First-principles data

crystal  symmetry  case  theory  remark  result
TiRhIn  P-62m  -  r2SCAN meta-GGA  -  saturation magnetization 0.029 T; spin polarisation at the Fermi level -1 %
YIn4As5  I-4m2, no. 119  -  r2SCAN meta-GGA  -  frequency of the lowest Γ-point optical mode (negative values denote imaginary frequencies) 29.70 cm⁻¹
amorphous Ga32Sn30Zn21Zr17 oxide  -  -  r2SCAN meta-GGA  a learned potential made the glass  static dielectric constant 14.357
LaIrSbO6  P-31m, no. 162  -  DFT (PBEsol)  -  DOS within ~0.4 eV of EF 0.349 states/eV per atom; electron spin polarization in an energy window around EF -31.90 %; largest atomic spin magnetic moment 0.616 μB; ΔE relative to the P312 configuration 38.07 meV per atom
YNi2As2  I4/mmm, no. 139  -  r2SCAN meta-GGA  -  mean atomic volume 16 Å³ per atom
fluorite-type AuGa2  -  (100) slab  r2SCAN meta-GGA  -  surface energy σ 0.9 J/m²
Sr3CaNb2O9  P2_1/c, no. 14  -  r2SCAN meta-GGA  -  single-crystal elastic constant C44 73.9 GPa; single-crystal elastic constant C55 70.6 GPa; single-crystal elastic constant C66 75.1 GPa; single-crystal elastic constant C15 3.4 GPa; single-crystal elastic constant C25 10.7 GPa; single-crystal elastic constant C35 0.9 GPa
PbSnS2  P2_1/c, no. 14  isolated sheet, 2-layer  rVV10  -  cleavage energy 0.6 J/m²
C12H8O10P2W2  P-1  -  r2SCAN+rVV10  -  mh* at 6° from [1−1−1] 1.4 m0; mh* at 20° from [11−1] 9.8 m0
Ag2HgSiTe4  I-42m, no. 121  -  HSE06 hybrid DFT  -  calculated band gap 0.7 eV
BaLaO  P4/nmm, no. 129  -  DFT (PBEsol)  doubtful: it relaxed to a cell whose proportions differ from the given one's by over 8%  enthalpy of formation -1.9 eV atom⁻¹
Ag2CdSnTe4  I-42m, no. 121  -1% strain applied along the [001] axis  r2SCAN meta-GGA  -  mean atomic volume 34 Å³ per atom